| compound | symmetry | system | functional | remark | result |
|---|---|---|---|---|---|
| TaV$_{2}$B$_{4}$ | #71 | - | r2SCAN | - | colour CIELAB (L*) 77; colour CIELAB (a*) 1; colour CIELAB (b*) 3; colour CIELAB (C*) 3 |
| In$_{2}$GeSe$_{4}$ | #12 | - | r2SCAN+rVV10 | - | quadrupole coupling size (Ge) 6.72 MHz; highest NQR line (Ge) 1.07 MHz |
| SrGa$_{2}$P$_{2}$ | #10 | temperature: 900, bands: hse06, carriers: holes, doping: 19 | AMSET without the carriers' screening of phonons (r2SCAN's bands fitted to HSE06's, with spin-orbit coupling) | - | Seebeck coefficient with 10¹⁹ holes per cm³ at 900 K by AMSET 360 μV/K; peak power factor with holes at 900 K by AMSET 8.5 μW/(cm K²); peak power factor with holes at 900 K by AMSET along the best axis 14.6 μW/(cm K²); ratio of the best axis's peak power factor with holes at 900 K by AMSET to the worst axis's at that doping 6.6; peak figure of merit with holes at 900 K for an assumed lattice 0.56 |
| C$_{11}$H$_{9}$ClO$_{4}$ | #4 | - | r2SCAN+rVV10 shifted to the HSE06 gap | - | calculated onset above band gap 0.00 eV; onset of direct absorption at 10 per μm 2.94 eV; direct absorption at 589 nm 0.00 per μm; efficiency of an ideal solar cell 0.5 μm thick by direct absorption 5.3 % |
| NaInNpCl6 | P-31c | - | r2SCAN+U | - | other spins edge below the valence band top 0.07 eV; other spins edge above the conduction band bottom 0.70 eV |
| Ba2CoAuN | P4/mmm | (001) surface, ending in CoAu over Ba2N | r2SCAN | - | work function 4.30 eV |
| amorphous Si3N4 | - | interstitial N | HSE06 | this method missed its lab check in oxides; a learned potential made the glass | standard deviation over sites of the vertical level above valence band (charge +1 to 0) 0.72 eV; standard deviation over sites of the vertical level above valence band (charge 0 to -1) 1.07 eV; standard deviation over sites of the vertical level above valence band (charge -2 to -3) 0.85 eV |
| non-crystalline Zr$_{18.18}$Al$_{18.18}$O$_{63.64}$ | - | - | r2SCAN+rVV10 | a learned potential made the glass | harmonic heat capacity (100 K) 0.186 J/(g K); harmonic heat capacity (150 K) 0.309 J/(g K); harmonic heat capacity (200 K) 0.412 J/(g K); harmonic heat capacity (250 K) 0.493 J/(g K); harmonic heat capacity (300 K) 0.554 J/(g K); harmonic heat capacity (400 K) 0.634 J/(g K) |
| Li3BN2 | P21/c | interstitial N, in the growth that favours it most | r2SCAN with HSE06 band edges | - | formation energy with Fermi level in mid gap 3.85 eV |
| SrMgHgN2 | I4mm | - | SCAN+rVV10 | - | volume 17.2 Å³/atom |
| Sr$_{4}$SbS$_{2}$ | #63 | - | r2SCAN+rVV10 shifted to the HSE06 gap | - | refractive index at long wavelengths 2.74; electronic permittivity 7.50; refractive index at 589 nm 2.52; birefringence at long wavelengths 0.198; birefringence at 589 nm 0.299; onset of direct absorption at 1 per μm 0.88 eV |
| tetragonal CaFeAsF | - | - | r2SCAN and PBEsol+U | - | static permittivity 22.2 |
| Zr$_{3}$Ru$_{4}$Sn | #166 | - | HSE06 | - | calculated band gap 0.49 eV |
| C$_{18}$H$_{32}$O$_{22}$Y$_{2}$ | #2 | - | r2SCAN+rVV10 | - | elastic constant (C44) 18.7 GPa; elastic constant (C55) 11.9 GPa; elastic constant (C66) 15.0 GPa; elastic constant (C14) 0.7 GPa; elastic constant (C15) -5.8 GPa; elastic constant (C16) -3.2 GPa |
| Cs2Zn2Si8O19 | C2 | - | r2SCAN | - | electrons per atom (filled shells, O 2p) 5.2; band centre from the valence band top (filled shells, O 2p) -3.05 eV |
| Ca$_{2}$Ru$_{2}$N$_{3}$ | #12 | - | LDA | - | density of states within about 0.2 eV of the Fermi level 0.672 states/eV per atom |